Formula & Symmetry & Case & experiment & Method & Remark & Result \\
\hline
Pd4MgLa2Ge3 & P-4m2, tetragonal & - & - & r2SCAN meta-GGA & - & Drude plasma energy ħΩ_p 3.57 eV; Fermi velocity vF (rms) 4.74 ×10⁵ m/s; ρ0λ product 19.3 ×10⁻¹⁶ Ω m²; lowest free-carrier plasma energy 2.32 eV; Drude plasma energy (maximum over directions) 4.05 eV; ρλ product along the best axis 15.1 ×10⁻¹⁶ Ω m² \\
Cr2V4N3 & C2, monoclinic & - & - & r2SCAN meta-GGA & without LO-TO splitting & highest Γ-point phonon frequency 682 cm⁻¹ \\
C10H17AuCuN6O & P-1, triclinic & - & - & r2SCAN+rVV10 & - & O 2p electron count per atom (filled states) 5.1; barycentre of the filled part of the O 2p band referenced to the valence band edge Ev -3.68 eV; N 2p electron count per atom (filled states) 3.4; barycentre of the filled part of the N 2p band referenced to the valence band edge Ev -4.59 eV; H 1s electron count per atom (filled states) 0.6; barycentre of the filled part of the H 1s band referenced to the valence band edge Ev -5.76 eV \\
a-Ni-Fe-Ta-P (30 at.% Fe, 20 at.% Ta and 18 at.% P, balance Ni) & - & - & - & r2SCAN meta-GGA & a learned potential made the glass; this method failed its lab check & phononic thermal conductivity kph at 300 K 0.60 W/(m·K) \\
Pt3IrBa8 & R-3m, rhombohedral & - & - & r2SCAN+rVV10 & - & interband ε2 at 0.5 eV 31; interband ε2 at 0.75 eV 23; interband ε2 at 1 eV 15; interband ε2 at 1.25 eV 10; interband ε2 at 1.5 eV 9.4; interband ε2 at 2 eV 6.8 \\
Be4H7Cl & Pmn2_1, orthorhombic & - & - & r2SCAN meta-GGA & - & computed direct band gap 6.46 eV \\
Sn2Pt5Ba & Immm, orthorhombic & - & - & r2SCAN meta-GGA & - & Ba 5p electron count per atom (filled states) 6.0; EF-referenced center of mass of the occupied Ba 5p partial DOS -13.17 eV; Pt 5d electron count per atom (filled states) 9.1; EF-referenced center of mass of the occupied Pt 5d partial DOS -3.18 eV; Sn 5s electron count per atom (filled states) 1.5; EF-referenced center of mass of the occupied Sn 5s partial DOS -8.10 eV \\
Al2CaSe4 & I422, tetragonal & - & - & r2SCAN+D3(BJ)-ATM & doubtful & harmonic average of the effective mass of holes over crystal directions 0.981 mₑ \\
Ge2H12Ga2N2 & P21/c & - & - & rVV10 & - & electron effective mass 0.73 mₑ \\
WAmBaKO6 & F-43m, cubic & - & - & HSE06 hybrid DFT & - & computed band gap 2.1 eV \\
fcc Ag (100) on a cubic PtP2 (100) substrate & - & - & - & r2SCAN+rVV10 with HSE06 band edges & this method failed a lab check: a barrier's change between two metals on one substrate & n-type barrier height 1.07 eV; p-type barrier height 0.689 eV \\
OsNaRbO4 & I-4, tetragonal & - & - & HSE06 hybrid DFT & - & computed direct band gap 2.75 eV; computed energy gap including spin-orbit interaction 2.57 eV; computed minimum vertical band gap in the presence of SOC 2.74 eV \\
CuYBaSe3 & Cmcm, orthorhombic & - & - & r2SCAN and r2SCAN+rVV10 & - & highest longitudinal-optic (LO) polar mode frequency 244 cm⁻¹ \\
Ir6Hf2B & Fm-3m, cubic & - & - & r2SCAN meta-GGA & - & σ_abs/V for a small spherical nanoparticle in water at λ = 400–700 nm 6.9 μm²/μm³; σ_abs/V for a small spherical nanoparticle in water at λ = 700–1350 nm 4.8 μm²/μm³ \\
YPtAu & I4mm & - & - & r2SCAN meta-GGA & - & DOS at the Fermi level (SOC included) 0.42 per eV per atom \\
CePbRb2S4 & P2/m, monoclinic & - & - & r2SCAN+rVV10 shifted to the HSE06 gap & - & refractive index at 589 nm for light polarized nearly perpendicular to the ab plane 2.38; b-axis refractive index at 589 nm 2.82; RI at 589 nm (vibration direction 6° from a) 3.11 \\
Ru2BaBP & I4mm, tetragonal & - & - & r2SCAN meta-GGA & - & G-modulus 51.6 GPa; elastic modulus 131 GPa; Poisson's ratio 0.27; density ρ 6.72 g/cc; modulus of hydrostatic compression 88.8 GPa; universal anisotropy 2.0 \\
sapphire (alumina) & - & gallium-titanium pair (GaAl–TiAl) & - & PBE0 & some electrons of Ga_Al(-2) may be the host's own & pair binding energy (Ga_Al²⁻ + Ti_Al⁻ → (Ga_Al-Ti_Al)³⁻, energy released on pairing) -0.58 eV \\
Ga2ZnTe2Se2 & C2, monoclinic & - & - & r2SCAN+rVV10 & - & pressure coefficient of the band gap dE_g/dP 5.2 meV/GPa; computed change in band gap per unit volumetric strain -0.22 eV; modulus of hydrostatic compression 41.8 GPa \\
amorphous Hf41Si32Al27 oxide & - & - & - & r2SCAN with HSE06's shift & a learned potential made the glass & computed band gap energy by the Tauc method 5.836 eV; n at 633 nm 1.777 \\
Co8Au & I4/mmm & (001) surface, 7.1 Å film & - & r2SCAN meta-GGA & - & D(E) averaged from about 0.2 eV below to about 0.2 eV above EF 0.839 states/eV per atom; spin polarisation near the Fermi level -67.47 %; largest atomic spin magnetic moment 2.050 μ_B \\
MnZnF5 & P2_1/c, monoclinic & - & - & HSE06 hybrid DFT & - & largest absolute integrated magnetization in any Mn atomic sphere 3.25 μ_B \\
a-Al0.8B0.2O1.09N0.27 on top of GaN & - & - & - & r2SCAN with hybrid band edges & a learned potential made the glass & valence band offset (barrier for holes) 0.663 eV \\
AuZn3Pt8Ni8Sc4 & Fmm2, orthorhombic & - & - & HSE06 hybrid DFT & doubtful: it includes the strain energy of another functional's geometry & ΔEf -0.6 eV atom⁻¹ \\
PbZrO3 & P21/c & - & PbZrO3 (orthorhombic (I), Pbam): bulk modulus = 154 GPa (Birch-Murnaghan fit with K' fixed at 4, high-pressure X-ray diffraction) & r2SCAN meta-GGA & - & B0 92 GPa \\
Pd4MgCa2Sb3 & P-4m2, tetragonal & - & - & r2SCAN meta-GGA & - & lightness in the CIE L*a*b* color space 76; CIE a* -2; CIE b* 15; CIE 1976 a,b chroma 15 \\
ZrCuSiAs-type LaZnAsO & P4/nmm & electrons & - & HSE06 + SOC & - & Seebeck coefficient S at T = 300 K and doping concentration 1e+18 cm⁻³ -343 uV/K; Seebeck coefficient S at T = 300 K and doping concentration 1e+19 cm⁻³ -159 uV/K; Seebeck coefficient S at T = 300 K and doping concentration 1e+20 cm⁻³ -50 uV/K \\
Sn2Pt2NbSc & Pmn2_1, orthorhombic & - & - & r2SCAN + SOC & The undoped crystal's own electrons and holes change the coefficient by 10 μV/K or more up to 10¹⁸ per cm³ at 600 K and up to 10¹⁹ at 900 K, and the second set's often at heavier doping and lower temperature too. Those values, of which some even have their sign reversed, hang on the gap, and on giving electrons and holes the same relaxation time. HSE06 gives these bands a gap of 0.88 eV & σaa/τ at zero doping and T = 300 K 6e-05 ×10¹⁸ per Ω m s; σaa/τ at zero doping and T = 600 K 0.043 ×10¹⁸ per Ω m s; σaa/τ at zero doping and T = 900 K 0.46 ×10¹⁸ per Ω m s; conductivity-to-relaxation-time ratio (undoped, b direction, 300 K) 9.8e-06 ×10¹⁸ per Ω m s; conductivity-to-relaxation-time ratio (undoped, b direction, 600 K) 0.0052 ×10¹⁸ per Ω m s; conductivity-to-relaxation-time ratio (undoped, b direction, 900 K) 0.049 ×10¹⁸ per Ω m s \\
ScYCF2 & P3m1, trigonal & - & - & r2SCAN meta-GGA & - & effective mass of holes in the a–b plane 1.5 mₑ; effective mass of holes in the c direction 33 mₑ \\
CuAl & P21/m & - & - & r2SCAN meta-GGA & - & reflectance trough wavelength 670 nm; R_min at the reflectivity dip 62 % \\
Mn3PtFe4 & C2/m, monoclinic & fixed Fe4PtPd3 cell & - & DFT (PBEsol) & doubtful: the run may have ended in a false, metastable or unconverged electronic or spin state & net magnetic moment μ 2.5 Bohr magnetons per atom \\
Y4Zn3In & Im-3m & - & - & r2SCAN meta-GGA & - & net magnetic moment μ 0.0 Bohr magnetons per atom \\